r²SCAN with HSE06's shift run on amorphous Si56C26H13N5 at 2.048 g/cm³ (remark: a learned potential made the glass; this method failed a lab check: refractive index) finished: refractive index at 633 nm = 2.918
HSE06 + spin-orbit coupling run on Al2AsP (P-4m2), electrons finished: highest power factor over relaxation time (with a coefficient of at least 100 microvolt per K, 300 K) = 2.3 ×10¹⁰ W/(m K² s), highest power factor over relaxation time (with a coefficient of at least 100 microvolt per K, 600 K) = 11 ×10¹⁰ W/(m K² s), highest power factor over relaxation time (with a coefficient of at least 100 microvolt per K, 900 K) = 27 ×10¹⁰ W/(m K² s)
HSE06+D3 run on Al2In2STe3 (P3m1), +2% biaxial strain parallel to (0001), zero out-of-plane strain finished: electron effective mass = 0.22 m_e
r²SCAN run on BaRhSi (P213) finished: density of states within about 0.4 eV of the Fermi level = 0.659 states/eV per atom